Computed values

At the PET-OMat-S (machine-learned potential) level, YCd2 (P6/mmm) shows a volume of the conventional unit cell (Z = 1) of 74.75 Å³.